Computed values

formula  symmetry  method  result
β-NbNO  -  SevenNet-0+D3(BJ) (machine-learned potential)  unit cell volume 130.9 Å³; number of formula units Z 4
Hf3ZrO8  I-42m  PET-MAD-S 1.6 (machine-learned potential)  unit cell volume 267.8 Å³; number of formula units Z 2; volume per atom 11.16 Å³
Hf4CN3  No. 65  SevenNet-0 (machine-learned potential)  unit cell volume (Z = 2) 190.2 Å³
Ge5Sn  No. 156  MACE-MPA-0 (machine-learned potential)  unit cell volume 151.4 Å³; number of atoms in the cell 6; volume per atom 25.23 Å³
CuRu  No. 227  r²SCAN  unit cell volume (32 atoms) 410.6 Å³
PtZn2K3O6  No. 12  r²SCAN  unit cell volume 307.9 Å³; number of formula units Z 2
PdNbS2  No. 187  HSE  unit cell volume (Z = 1) 70.73 Å³
Rh3InPb2  P63/mmc  r²SCAN+rVV10  unit cell volume 242.5 Å³; number of formula units Z 2
Mg3ZnO4  Pm-3m  GGA-PBE  unit cell volume 79.19 Å³; number of atoms in the cell 8; volume per atom 9.898 Å³
Pd8Ge  No. 139  r²SCAN  unit cell volume 266.6 Å³; number of formula units Z 2
Cu3Ni  No. 47  HSE  unit cell volume 46.05 Å³; number of formula units Z 1; volume per atom 11.51 Å³
Ag5Cu  P4/mmm  EAM (force field)  unit cell volume (6 atoms) 98.32 Å³